First-principles data

- orthorhombic Ba2Pa2O7 (Imma): r²SCAN 2p orbital population per O atom (occupied states) 4.8, VBM-referenced center of mass of the occupied O 2p partial DOS -1.87 eV
- monoclinic InRuI6 (C2): r2SCAN+rVV10 5s orbital population per In atom (occupied states) 1.1, VBM-referenced center of mass of the occupied In 5s partial DOS -6.00 eV, 5p orbital population per In atom (occupied states) 1.7, 4d orbital population per Ru atom (occupied states) 7.0, VBM-referenced center of mass of the occupied Ru 4d partial DOS -2.07 eV, 5p orbital population per I atom (occupied states) 5.1
- In5Sn7 (Pmm2): r²SCAN 5s orbital population per In atom (occupied states) 1.4, mean energy of the filled indium 5s states measured from the Fermi level -4.43 eV, 5p orbital population per In atom (occupied states) 1.7, mean energy of the filled indium 5p states measured from the Fermi level -3.89 eV, 5s orbital population per Sn atom (occupied states) 1.6, mean energy of the filled tin 5s states measured from the Fermi level -6.48 eV
- orthorhombic YHfCo2Zn (Imm2): r²SCAN 4d orbital population per Y atom (occupied states) 2.5, mean energy of the filled yttrium 4d states measured from the Fermi level -2.39 eV, 5d orbital population per Hf atom (occupied states) 3.1, mean energy of the filled hafnium 5d states measured from the Fermi level -2.09 eV, 3d orbital population per Co atom (occupied states) 7.9, mean energy of the filled cobalt 3d states measured from the Fermi level -1.95 eV
- hexagonal Zr3Rh2Sn3 (P-62m): r²SCAN 5p orbital population per Sn atom (occupied states) 2.8, mean energy of the filled tin 5p states measured from the Fermi level -3.35 eV
- TiCrRhZn (F-43m): r²SCAN 3d orbital population per Ti atom (occupied states) 3.0, mean energy of the filled titanium 3d states measured from the Fermi level -2.27 eV, 3d orbital population per Cr atom (occupied states) 5.1, mean energy of the filled chromium 3d states measured from the Fermi level -2.39 eV, 4d orbital population per Rh atom (occupied states) 8.4, mean energy of the filled rhodium 4d states measured from the Fermi level -3.16 eV
- monoclinic Mn(NH2)2F2 (C2/m): r2SCAN+rVV10 3d orbital population per Mn atom (occupied states) 4.8, VBM-referenced center of mass of the occupied Mn 3d partial DOS -3.45 eV, 2p orbital population per N atom (occupied states) 4.3, VBM-referenced center of mass of the occupied N 2p partial DOS -4.29 eV, 1s orbital population per H atom (occupied states) 0.4, VBM-referenced center of mass of the occupied H 1s partial DOS -6.28 eV
- LiAuSe (Fddd): r²SCAN 5d orbital population per Au atom (occupied states) 9.6, VBM-referenced center of mass of the occupied Au 5d partial DOS -3.06 eV, 4p orbital population per Se atom (occupied states) 4.9, VBM-referenced center of mass of the occupied Se 4p partial DOS -2.74 eV
- hexagonal BaCuZn (P-6m2): r²SCAN 5p orbital population per Ba atom (occupied states) 6.0, mean energy of the filled barium 5p states measured from the Fermi level -13.93 eV, 3d orbital population per Cu atom (occupied states) 9.9, mean energy of the filled copper 3d states measured from the Fermi level -2.91 eV, 3d orbital population per Zn atom (occupied states) 10, mean energy of the filled zinc 3d states measured from the Fermi level -7.45 eV
- orthorhombic TlPbI2Cl (Cmcm): r2SCAN+rVV10 5p orbital population per I atom (occupied states) 5.3, VBM-referenced center of mass of the occupied I 5p partial DOS -1.44 eV, 3p orbital population per Cl atom (occupied states) 5.5, VBM-referenced center of mass of the occupied Cl 3p partial DOS -2.44 eV
- SiNCl (Pca21): r2SCAN+rVV10 3p orbital population per Si atom (occupied states) 1.1, VBM-referenced center of mass of the occupied Si 3p partial DOS -4.43 eV, 2p orbital population per N atom (occupied states) 4.6, VBM-referenced center of mass of the occupied N 2p partial DOS -3.57 eV, 3p orbital population per Cl atom (occupied states) 5.3, VBM-referenced center of mass of the occupied Cl 3p partial DOS -1.90 eV
- YCoIn4 (Cmcm): r²SCAN 4d orbital population per Y atom (occupied states) 2.1, mean energy of the filled yttrium 4d states measured from the Fermi level -2.23 eV, 3d orbital population per Co atom (occupied states) 8.0, mean energy of the filled cobalt 3d states measured from the Fermi level -1.54 eV, 5s orbital population per In atom (occupied states) 1.1, mean energy of the filled indium 5s states measured from the Fermi level -5.77 eV
- TlGaSnSe3 (Cmcm): r2SCAN+rVV10 6s orbital population per Tl atom (occupied states) 1.9, mean energy of the filled thallium 6s states measured from the Fermi level -5.52 eV, 6p orbital population per Tl atom (occupied states) 0.9, 4s orbital population per Ga atom (occupied states) 1.1, mean energy of the filled gallium 4s states measured from the Fermi level -8.14 eV, 4p orbital population per Ga atom (occupied states) 1.7
- rhombohedral SrPd2Au (R-3m): r²SCAN 4d orbital population per Pd atom (occupied states) 9.5, mean energy of the filled palladium 4d states measured from the Fermi level -2.40 eV, 5d orbital population per Au atom (occupied states) 9.8, mean energy of the filled gold 5d states measured from the Fermi level -4.41 eV
- monoclinic Cs2PuB2O7 (C2/c): r2SCAN+U 2p orbital population per B atom (occupied states) 1.1, VBM-referenced center of mass of the occupied B 2p partial DOS -4.25 eV, 2p orbital population per O atom (occupied states) 4.7, VBM-referenced center of mass of the occupied O 2p partial DOS -2.56 eV
- Ca2Cu3AuAs4 (P-4m2): r²SCAN 3d orbital population per Cu atom (occupied states) 9.7, mean energy of the filled copper 3d states measured from the Fermi level -3.29 eV, 5d orbital population per Au atom (occupied states) 9.7, mean energy of the filled gold 5d states measured from the Fermi level -5.04 eV, 4s orbital population per As atom (occupied states) 1.8, mean energy of the filled arsenic 4s states measured from the Fermi level -11.34 eV